With DFT (r2SCAN), we obtain for FeGa2Se4 [P-42m] a unit cell volume of 169.7 Å³, a number of formula units Z of 1 and a volume per atom of 24.24 Å³.
With DFT (r2SCAN), we obtain for BiIn4Sb3 [#215] a unit cell volume of 288.5 Å³, a number of atoms in the cell of 8 and a volume per atom of 36.06 Å³.
Calculations on baddeleyite-type hafnium dioxide with DFT (r2SCAN) yield a unit cell volume (Z = 4) of 136.6 Å³.
Calculations on B2InN4Sc [#156] with DFT (PBEsol) yield a unit cell volume of 80.95 Å³ and a number of atoms in the cell of 8.
With HSEsol, we obtain for AuPt2Sb4YZr2 [#9] a unit cell volume of 850.8 Å³ and a number of formula units Z of 4.
Calculations on Hf2O8SiSn [#44] with DFT (PBE) yield a unit cell volume of 277.6 Å³ and a number of atoms in the cell of 24.
Calculations on Al2MoTi2 [#12] with DFT (r2SCAN) yield a unit cell volume of 158.9 Å³ and a number of atoms in the cell of 10.
Calculations on La2PbSnO6 [R-3] with DFT-LDA yield a unit cell volume (hexagonal axes) of 461.6 Å³ and a number of formula units Z of 3.
Calculations on Fe2NbPt [#123] with DFT (PBEsol) yield a unit cell volume (4 atoms) of 52.98 Å³.
With DFT (r2SCAN), we obtain for Al3TiZr5 [#193] a unit cell volume (18 atoms) of 361.4 Å³.
With DFT (PBE), we obtain for IrMo [#164] a unit cell volume (8 atoms) of 122.2 Å³ and a volume per atom of 15.28 Å³.
Calculations on Ge5S2SeTe2 [#12] with DFT (PBEsol) yield a unit cell volume of 440.5 Å³ and a number of atoms in the cell of 20.
Calculations on LaSi2Y [#38] with DFT-LDA yield a unit cell volume of 181.6 Å³ and a number of atoms in the cell of 8.
Calculations on dehydroxylated pyrophyllite (Al2Si4O11) [P-1] with r2SCAN+D4 yield a unit cell volume of 217.8 Å³, a number of formula units Z of 1 and a volume per atom of 12.81 Å³.
With DFT (r2SCAN), we obtain for AlRe2 [#139] a unit cell volume of 85.17 Å³ and a number of formula units Z of 2.
Calculations on Al7Pt [#47] with DFT (PBEsol) yield a unit cell volume (8 atoms) of 124.0 Å³ and a volume per atom of 15.50 Å³.